Calculated properties

At the r2SCAN meta-GGA level, monoclinic CsKTcO4 in P21/m, #11 shows a Nv at 300 K of 7.5e+20 cm⁻³ and a VB1–VB2 splitting in the spin channel of the VBM of 0.00 eV.
At the r²SCAN+rVV10 level, monoclinic KSr2NpBr8 in P2/m, #10 shows a Nv at 300 K of 4.9e+20 cm⁻³, a VB1–VB2 splitting in the spin channel of the VBM of 0.05 eV and an energy separation between the spin-up and spin-down valence-band maxima of 1.68 eV.